First-principles data

Cd2K2STeSe (No. 8), (001) biaxial strain, ε = -1.5%; HSE06; computed smallest direct gap: 2.170 eV; energy relative to the unstrained cell: 1.452 meV/atom; mean in-plane stress, positive in tension: -0.544 GPa
Sr2IBr3 (No. 115), at the lattice parameters of Ba2IBr3; r²SCAN; computed smallest direct gap: 4.188 eV
InNaS2 (No. 160); DD-PBE0; computed smallest direct gap: 3.044 eV
strontium nitride hydride (No. 166); HISS; computed smallest direct gap: 3.144 eV
Ga5InAs6 (No. 146); PBEsol; computed smallest direct gap: 0.177 eV
HgK2Se2 (No. 12); HSE06; computed smallest direct gap: 2.621 eV; hole mass (harmonic mean over directions): 1.041 m_e
GeSi5 (No. 164); PBEsol; computed smallest direct gap: 1.021 eV
SnSr4Te5 (No. 139), -1.5% [001] uniaxial strain; PBEsol; computed smallest direct gap: 0.831 eV
Sn2BaO3 (No. 15), +0.75% shear deformation between [001] and [010]; DD-PBE0; computed smallest direct gap: 2.579 eV
wurtsalt ZnZrN2 (P3m1), +3% biaxial strain in the (0001) plane, other dimensions held; LDA; computed smallest direct gap: 2.297 eV
Al4PAs3 (P3m1), (11-20) surface, 9.9 Å film; LDA; computed smallest direct gap: 1.834 eV
Cs2AgI (P4/mmm); rVV10; computed smallest direct gap: 1.646 eV